DFT results

monoclinic ordered ZnGeAs$_{0.5}$P$_{1.5}$ (C2) by DFT-r2SCAN (remark: signs depend on the cell's orientation) → second-harmonic coefficient (d16) 83.3 pm/V, second-harmonic coefficient (d23) -75.0 pm/V, second-harmonic coefficient (d14) -64.5 pm/V, second-harmonic coefficient (d22) 2.61 pm/V
huntite-type YAl$_{3}$(BO$_{3}$)$_{4}$ by DFT-r2SCAN (remark: signs depend on the cell's orientation) → second-harmonic coefficient (d11) -1.85 pm/V
orthorhombic Ag$_{3}$AsS$_{4}$ (Pmn2$_{1}$) by DFT-r2SCAN (remark: signs depend on the cell's orientation) → second-harmonic coefficient (d33) -60.6 pm/V, second-harmonic coefficient (d32) 33.4 pm/V, second-harmonic coefficient (d31) 9.30 pm/V
tetragonal Ag$_{2}$SO$_{4}$ (I$\bar{4}$2m) by DFT-r2SCAN (remark: signs depend on the cell's orientation) → second-harmonic coefficient (d14) 0.54 pm/V
Zn2Al2S5 (P21) by DFT-r2SCAN (remark: signs depend on the cell's orientation) → second-harmonic coefficient (d22) -7.71 pm/V, second-harmonic coefficient (d23) 4.05 pm/V, second-harmonic coefficient (d16) 3.76 pm/V, second-harmonic coefficient (d14) 0.10 pm/V
hexagonal ordered W$_{0.5}$Mo$_{0.5}$Se$_{2}$ (P$\bar{6}$m2) by DFT-r2SCAN (remark: signs depend on the cell's orientation) → second-harmonic coefficient (d22) -9.63 pm/V
triclinic MgGa$_{2}$TeSe$_{3}$ (P1) by DFT-r2SCAN (remark: signs depend on the cell's orientation) → second-harmonic coefficient (d14) 33.8 pm/V, second-harmonic coefficient (d32) 10.5 pm/V, second-harmonic coefficient (d11) 8.60 pm/V, second-harmonic coefficient (d13) 7.15 pm/V, second-harmonic coefficient (d23) -7.00 pm/V, second-harmonic coefficient (d31) -6.62 pm/V
triclinic C$_{4}$H$_{12}$BKO$_{12}$Sr (P1) by DFT-r2SCAN (remark: signs depend on the cell's orientation) → second-harmonic coefficient (d31) 0.43 pm/V, second-harmonic coefficient (d14) -0.36 pm/V, second-harmonic coefficient (d32) 0.29 pm/V, second-harmonic coefficient (d22) -0.27 pm/V, second-harmonic coefficient (d13) -0.18 pm/V, second-harmonic coefficient (d23) 0.12 pm/V